Calculated properties

Formula  Symmetry  Method  Result
C6H8N2  P21/c  r²SCAN+rVV10  unit cell volume 270.1 Å³; number of formula units Z 2
Al₂AsP  P4̄m2, No. 115  DFT-r2SCAN  unit cell volume 86.72 Å³; number of formula units Z 1
MgCd₂SSe₂  P3m1, No. 156  DFT-PBEsol  unit cell volume 124.7 Å³; number of formula units Z 1; volume per atom 20.78 Å³
Ti₈CuSb₂  C2/m, No. 12  DFT-r2SCAN  unit cell volume (Z = 2) 379.1 Å³
YAlN₂  R3̄m, No. 166  DFT-r2SCAN  unit cell volume (hexagonal axes, 24 atoms) 274.0 Å³
Hf2NbTl  Cmcm  DFT-PBEsol  unit cell volume (Z = 4) 323.8 Å³
V2MoRu  Fm-3m  SG4  unit cell volume (16 atoms) 216.8 Å³
BiIn2GaSe6  R3  DFT-PBE  unit cell volume (hexagonal axes) 806.5 Å³; number of atoms in the cell 30; volume per atom 26.88 Å³
LaTiO3Br  C2/m  DFT-r2SCAN  unit cell volume 421.4 Å³; number of atoms in the cell 24; volume per atom 17.56 Å³
Hg2Ge2AsP3  C2  DFT-r2SCAN  unit cell volume (16 atoms) 369.6 Å³; volume per atom 23.10 Å³
Cu2BrI  R3m  DFT-PBEsol  unit cell volume (hexagonal axes) 292.9 Å³; number of atoms in the cell 12
Ca₂Fe₂N₃  C2/m, No. 12  DFT-r2SCAN  unit cell volume 184.9 Å³; number of atoms in the cell 14; volume per atom 13.21 Å³
Y₄CoCu₃  Pmm2, No. 25  DFT-r2SCAN  unit cell volume (Z = 1) 169.7 Å³
NbMoNi₂Co₄  Cmmm, No. 65  SevenNet-0 (machine-learned potential)  unit cell volume (16 atoms) 192.7 Å³; volume per atom 12.04 Å³
B2 ruthenium monoaluminide  Pm3̄m, No. 221  PET-OMat (a learned potential that was trained on PBE), at its own relaxed structure and not DFT's  unit cell volume 27.12 Å³; number of atoms in the cell 2
Hg₂TcO₄  I4̄2m, No. 121  r²SCAN+rVV10  unit cell volume (14 atoms) 229.2 Å³